Computed values

Calculations on Ti2PtAl3 (space group Cmmm) with v2-sregTM yield an electronic DOS in a window of about ±0.4 eV centered on the Fermi energy of 0.629 states/eV per atom. With v2-sregTM, we obtain for titanium niobium gallium carbide (TiNbGaC) (space group No. 186) an electronic DOS in a window of about ±0.4 eV centered on the Fermi energy of 0.335 states/eV per atom. With BEEF-vdW, we obtain for a neutral iron antisite on the palladium site in intermetallic VFePtPd (space group No. 119) (32-atom simulation cell) (remark: doubtful) an electronic DOS in a window of about ±0.4 eV centered on the Fermi energy of 0.929 states/eV per atom, a degree of spin polarisation around E_F of -60.85 %, a net spin magnetisation per cell of 13.06 Bohr magnetons and a largest on-site spin moment of 2.701 Bohr magnetons. Calculations on barium indium germanide (Ba3In4Ge2) (space group No. 12) with HSE12s yield an electronic DOS in a window of about ±0.4 eV centered on the Fermi energy of 0.242 states/eV per atom.